First-principles data

At the EAM (force field) level, intermetallic WTi4 (C2/m) shows a lowest Γ-point phonon frequency excluding acoustic modes (imaginary reported as negative) of 94.80 cm-1.
According to DFT (r2SCAN), In3Al3Sb5As (P3m1) has a lowest Γ-point phonon frequency excluding acoustic modes (imaginary reported as negative) of 25.70 cm-1, a Tr(κ_L)/3 at 300 K of 13.06 W/(m·K), a lattice thermal conductivity perpendicular to the c axis at 300 K of 15.79 W/(m·K) and a directionally averaged lattice thermal conductivity at 300 K without isotope scattering of 13.21 W/(m·K).